Simulation summary

PtPdCo4 (F-43m) by HSE (remark: doubtful: the run may have ended in a false, metastable or unconverged electronic or spin state) -> unit cell volume (Z = 4) 315.2 Å³
actinium nitride (AcN) (#186) by MACE-MPA-0 (machine-learned potential) -> cell volume 100.2 Å³, number of atoms in the cell 4, volume per atom 25.06 Å³
Ni₃Ir₂Zn intermetallic (#2) by r²SCAN -> volume of the unit cell 147.8 Å³, number of formula units Z 2, volume per atom 12.32 Å³
Hg₄OF₂ (#43) by r2SCAN+rVV10 -> volume of the conventional unit cell (56 atoms) 1086 Å³
lead zirconium platinum selenide (Pb₃ZrPtSe₇) (#107) by GGA-PBEsol -> cell volume (Z = 2) 644.2 Å³, volume per atom 26.84 Å³
TiV₅ intermetallic (#10) by WC -> conventional cell volume 81.72 Å³, number of formula units Z 1
NbW₄GeSi₉ (#107) by GGA-PBE -> volume of the conventional unit cell 421.7 Å³, number of atoms in the cell 30, volume per atom 14.06 Å³
hcp Er by r²SCAN (remark: not the ground state; doubtful) -> volume of the conventional unit cell (2 atoms) 65.11 Å³
Y₁₂Ni₆Ag intermetallic (#204) by r²SCAN -> cell volume V (Z = 2) 913.5 Å³
RbScS₂O₈ (#164) by LDA -> unit cell volume 178.1 Å³, number of formula units Z 1
Co6Mg3Al2Si (Immm) by HSEsol -> unit-cell volume 272.6 Å³, number of atoms in the cell 24, volume per atom 11.36 Å³
Sr-åkermanite (Sr₂MgSi₂O₇) (#113) by GGA-PBE -> unit-cell volume (Z = 2) 341.5 Å³
La₄GaPS₂ (#10) by GGA-PBEsol -> volume of the conventional unit cell 210.8 Å³, number of atoms in the cell 8
sodium actinium tantalum oxide (NaAc₂TaO₆) (#14) by r²SCAN -> unit cell volume (Z = 2) 291.2 Å³, volume per atom 14.56 Å³
barium scandium indium oxide (BaScIn₂O₆) (#148) by r²SCAN -> cell volume (hexagonal axes, Z = 3) 464.4 Å³
zirconium tantalum germanide (Zr₅TaGe₄) (#83) by SevenNet-l3i5 (machine-learned potential) -> unit cell volume (Z = 1) 192.6 Å³
Rh2(SO4)3 (R-3) by r2SCAN+rVV10 -> cell volume (hexagonal axes) 1247 Å³, number of atoms in the cell 102
Cd4As2S (P3m1) by GGA-PBEsol -> unit cell volume 199.5 Å³, number of atoms in the cell 7
Zr₃Cu₅ intermetallic (#123) by r²SCAN -> cell volume 126.2 Å³, number of atoms in the cell 8
titanium bismuth sulfide (TiBiS₂) (#187) by TM -> unit cell volume 85.48 Å³, number of formula units Z 1, volume per atom 21.37 Å³
Al₄P₂AsSb (#82) by HSE -> conventional cell volume 369.0 Å³, number of atoms in the cell 16, volume per atom 23.06 Å³
LiNbPt₂ intermetallic (#123) by GGA-PBEsol -> unit-cell volume (Z = 1) 56.61 Å³
scandium aluminum indium nitride (Sc₈AlInN₁₀) (#10) by LDA -> unit cell volume 215.9 Å³, number of formula units Z 1, volume per atom 10.79 Å³
C₁₉H₁₄Au₂Cl₂NP (#2) by r2SCAN+rVV10 -> unit cell volume (78 atoms) 929.8 Å³
Ta₃Ru intermetallic (#123) by PET-MAD-S 1.6 (machine-learned potential) -> unit-cell volume (Z = 1) 67.22 Å³
barium germanide (Ba₂Ge) (#62) by SevenNet-l3i5+D3(BJ) (machine-learned potential) -> volume of the conventional unit cell 465.1 Å³, number of atoms in the cell 12
ThGeTe (#139) by r2SCAN+rVV10 -> volume of the unit cell (12 atoms) 326.0 Å³
Pb4GeTe5 (R-3m) by r2SCAN+rVV10 -> cell volume (hexagonal axes) 975.6 Å³, number of formula units Z 3
Hf₂SbAsBi₂ (#99) by GGA-PBEsol -> cell volume 145.7 Å³, number of formula units Z 1, volume per atom 24.28 Å³
As₂Se₃ (#164) by optB86b-vdW -> unit cell volume (Z = 1) 117.9 Å³
hafnium tin carbide (Hf₄SnC₃) (#194) by GGA-PBEsol -> cell volume V (Z = 2) 233.6 Å³
C₁₂H₁₄N₆Ni (#2) by r2SCAN+rVV10 -> volume of the conventional unit cell 320.8 Å³, number of atoms in the cell 33